First-principles data

PBEsol gives Zr3SiO8 [Amm2] a unit cell volume of 256.7 Å³, a number of atoms in the cell of 24 and a volume per atom of 10.69 Å³.
PET-OMAD-S (machine-learned potential) predicts that platinum diarsenide (PtAs2) [Pa-3] has a conventional cell volume of 215.0 Å³ and a number of formula units Z of 4.
PBE predicts that Li3Cr5Te8 [R-3m] has a unit-cell volume (hexagonal axes) of 1126 Å³ and a number of atoms in the cell of 48.
r2SCAN gives Cu4Hf3O8 [R-3m] a volume of the conventional unit cell (hexagonal axes, 45 atoms) of 624.6 Å³.